First-principles data

Formula  Symmetry  System  Method  Remark  Formation energy at the VBM for charge state 0 [eV]  Formation energy at the VBM for charge state -1 [eV]
Na2PbI4  Cmmm  Li_Pb defect, under the most favorable growth conditions for the defect  r2SCAN+rVV10 with HSE06 band edges  further charges may be stable  1.58  2.28